{"formula": "glassy O-Sr-Ti (20 at.% Sr and 20 at.% Ti, balance O)", "case": "O_i center", "xc": "HSE", "remark": "this method failed its lab check; a learned potential made the glass", "SD of the (+1/0) level above EV over sites [eV]": 0.31, "SD of the (0/-1) level above EV over sites [eV]": 0.29, "SD of the (-1/-2) level above EV over sites [eV]": 0.29, "SD of the (0/-2) level above EV over sites [eV]": 0.25}
{"formula": "NaLaScNbO6", "sg": "C2/m", "xc": "r²SCAN", "E_hull [meV/atom]": 0.0, "E_coh [eV atom⁻¹]": 6.56, "calculated density [g/cm3]": 5.15}
{"formula": "Ag2Mn2GeS6", "sg": "C2/m", "xc": "r²SCAN with spin–orbit coupling", "orbital contribution to the Ag magnetic moment with spins oriented along [1 −0.03 −0.91] [μ_B]": 0.001}
{"formula": "Ti6Fe4GeC6As", "sg": "Pmm2", "xc": "r²SCAN", "bulk modulus K [GPa]": 194}
{"formula": "HfTi3Bi3", "sg": "R-3", "xc": "r²SCAN", "volume [Å³ per atom]": 24}
{"formula": "WMoS4", "sg": "Amm2", "case": "free carriers (electrons)", "xc": "HSE06 with spin–orbit coupling", "maximum power factor divided by relaxation time at 300 K [×10¹⁰ W/(m K² s)]": 22, "maximum power factor divided by relaxation time at 600 K [×10¹⁰ W/(m K² s)]": 55, "maximum power factor divided by relaxation time at 900 K [×10¹⁰ W/(m K² s)]": 84}
{"formula": "Rb3KAs2O5", "sg": "Cm", "xc": "r²SCAN", "electron effective mass mn* (density of states) [m_0]": 5.6, "effective conduction band density of states (300 K) [per cm³]": 3.4e+20, "spacing of the two lowest CBs [eV]": 0.33, "hole effective mass mh* [m_0]": 8.3, "valence-band density-of-states effective mass [m_0]": 8.8, "Nv at 300 K [per cm³]": 6.6e+20}
{"formula": "Rb3Pr2TbS6", "sg": "C2/m", "xc": "r²SCAN+rVV10 shifted to the HSE06 gap", "refractive index at 589 nm normal to the ab plane": 2.18, "refractive index nb at 589 nm": 2.31, "index of refraction for a-polarized light (589 nm)": 2.31}
{"formula": "Cs2PuO2Br4", "sg": "C2/m", "xc": "HSE", "calculated Eg (direct) [eV]": 2.10}
{"formula": "F-43m BAs(110) on Fd-3m Si(111)", "xc": "r²SCAN+rVV10", "shortest nearest-neighbor distance across the interface [angstrom]": 2.05}
{"formula": "K3Sm(PO4)2", "sg": "P2_1/m", "xc": "r²SCAN", "elastic constant C11 [GPa]": 93.1, "elastic constant C12 [GPa]": 26.4, "elastic constant C13 [GPa]": 33.9, "elastic constant C22 [GPa]": 111, "elastic constant C23 [GPa]": 38.3, "elastic constant C33 [GPa]": 147}
{"formula": "SrPd3B", "sg": "Pm-3m", "xc": "r²SCAN", "EFG Vzz (Sr) [×10²¹ V/m²]": 0.00, "EFG Vzz (Pd) [×10²¹ V/m²]": -6.02, "EFG asymmetry parameter η at the Pd site": 0.00, "Pd quadrupolar coupling constant CQ (absolute value) [MHz]": 96.1, "highest Pd NQR frequency [MHz]": 28.8, "EFG Vzz (B) [×10²¹ V/m²]": 0.00}